We ran r²SCAN on NaLi3Pa2S6 (C2/m) and found that its sodium electric field gradient (V_zz) is -0.24 ×10²¹ V/m², its asymmetry parameter of the electric field gradient at Na is 0.37, its unsigned quadrupole coupling constant (QCC) of Na is 0.608 MHz and its position of the highest-frequency peak in the sodium NQR spectrum is 0.311 MHz. We ran HSE on Fe2Rh8Zn2SnPb3 (I4/mmm) (-0.8% uniaxial strain along [001]) and found that its theoretical energy gap is 0.00 eV. We ran r²SCAN on Ti7Ga2 (P-3m1) and found that its ε_1 at 633 nm is 5.4 and its Im(ε) at 633 nm is 23. When Li on Zn's site in ilmenite-type ZnTiO3 (R-3) (in the growth that favours it most) is calculated with r2SCAN with HSE06 band edges, the formation energy (charge +1, Fermi level at VBM) is 1.30 eV and the formation energy (charge -1, Fermi level at VBM) is 2.63 eV. We ran r²SCAN on NaPbYF6 (P42nm) and found that its yttrium electric field gradient (V_zz) is -5.86 ×10²¹ V/m² and its asymmetry parameter of the electric field gradient at Y is 0.80. When the (11-20) surface of MgRh6As4 (P-6m2) (ending in MgRh2As2 over Rh) is calculated with r²SCAN, the work function Φ is 4.51 eV. We ran r²SCAN on Mo2Ni3Pt4 (C2/m) and found that its product of resistivity and electron mean free path along the least favourable axis is 24.3 ×10⁻¹⁶ Ω m². We ran r²SCAN on PbSnSSe (P2/m) (-1.5% uniaxial strain along [100], other dimensions held) and found that its lowest zone-center optical phonon frequency (negative if imaginary) is -77.04 cm-1. When FeCoPt (I4mm) is calculated with r²SCAN, the electronic density of states N(E_F) with SO coupling is 0.53 per eV per atom and the cohesion energy calculated with SO coupling is 4.99 eV/atom. When CsRb3Au2Bi2 (Pm) is calculated with AM05 (remark: doubtful: it includes the strain energy of another functional's geometry), the formation energy is -0.36 eV/atom. We ran r²SCAN on Ba2Zn2GeSi (P4mm) and found that its optical reflectivity R at 450 nm is 50 %, its optical reflectivity R at 550 nm is 52 %, its optical reflectivity R at 633 nm is 52 % and its optical reflectivity R at 650 nm is 51 %. We ran GW (G₀W₀@r2SCAN) on RbLiZn2O3 (P42/mnm) and found that its theoretical E_g^dir is 4.38 eV, its spectral weight of the quasiparticle peak at the VBM is 0.77, its spectral weight of the quasiparticle peak at the CBM is 0.83, its theoretical SOC-corrected band gap is 4.37 eV and its theoretical min. direct gap (incl. SOC) is 4.37 eV. We ran r2SCAN+rVV10 on cubic Li2Te(111)/rhombohedral Al2O3(0001) and found that its work of separation per unit area is 1.80 J/m2, its shortest film–substrate distance is 2.02 Å and its interface dipole barrier is -0.347 eV. We ran r²SCAN on HfPd9Bi2 (P4/mmm) and found that its bare conduction-electron plasma energy E_p is 3.26 eV, its minimum unscreened ħω_p over polarizations is 2.35 eV, its solar absorptance at zero transmittance is 41 %, its luminous transmittance of a 10 nm thick film is 16 %, its spectral width of the indefinite-permittivity range is 0.00 eV and its avg. Im ε_inter for λ from 800 to 2500 nm is 36. We ran r²SCAN on Ba2In (I4/mmm) and found that its bare conduction-electron plasma energy E_p is 2.30 eV, its lowest plasmon energy is 8.25 eV, its quasi-static Q_LSPR (−ε_1/ε_2) at 633 nm is 0.33, its solar absorptance at zero transmittance is 46 %, its luminous transmittance of a 10 nm thick film is 47 % and its avg. Im ε_inter for λ from 800 to 2500 nm is 28. When La2CrNpS6 (P21/c) is calculated with r²SCAN, the spin splitting between the valence band edges is 1.49 eV and the spin splitting between the conduction band edges is 0.98 eV.